Calculated properties

According to r²SCAN, Ta4Mo3Rh in Pmmm has an atomic volume of 16.4 Å^3/atom.